crystal; symmetry; method; result
La4RhLi2In; R-3m; MACE-MPA-0 (machine-learned potential); "conventional cell volume (hexagonal axes) 653.6 Å³; number of formula units Z 3; volume per atom 27.23 Å³"
orthorhombic MnVO4; Cmcm; r2SCAN; "unit-cell volume 279.4 Å³; number of formula units Z 4; volume per atom 11.64 Å³"
rhombohedral SiSTe; R-3m; HSE06+D3(BJ); unit cell volume (hexagonal axes, 18 atoms) 378.2 Å³
Al4NPAs2; R3m; PET-MAD-S 1.6 (machine-learned potential); cell volume (hexagonal axes, 24 atoms) 454.4 Å³